DFT results

| compound | symmetry | theory | ρ_calc [g/cm^3] | mean distance to the closest neighbouring atom [Å] | cell length a [Å] | c [Å] | mean bond length between the Sb site and its 3 nearest neighbours [Å] |
|---|---|---|---|---|---|---|---|
| hexagonal SrLiSb | P63/mmc | PBEsol | 4.403 | 2.983 | 4.767 | 8.291 | 2.752 |